r2SCAN+U predicts that the barium chromium selenide Ba3CrSe5 (P6_3/mcm) has a largest atomic moment of 3.06 μB, a magnetisation of 0.00 T and a lead of parallel spins over the best other order of -7 meV per magnetic atom. r2SCAN gives the manganese cobalt silicide Mn3CoSi (P2_13) (remark: the magnetic order is undecided) a largest atomic moment of 3.56 μB, a magnetisation of 0.64 T, a size of the spin polarisation at Fermi level of 27 % and a lead of parallel spins over the best other order of -60 meV per magnetic atom. r2SCAN+U gives V10Si3O16 (R-3m) a largest atomic moment of 2.18 μB, a magnetisation of 0.00 T and a lead of parallel spins over the best other order of -308 meV per magnetic atom. r2SCAN predicts that intermetallic CoRh2 (Pnma) has a largest atomic moment of 2.24 μB, a magnetisation of 0.95 T, a size of the spin polarisation at Fermi level of 9 % and a lead of parallel spins over the best other order of 21 meV per magnetic atom.